Computed values

Task: estimate the GGA-PBEsol result for Ta3Pt4Cu (space group Pmmm).
Answer: lowest zone-center optical phonon frequency (negative if imaginary) 59.87 cm-1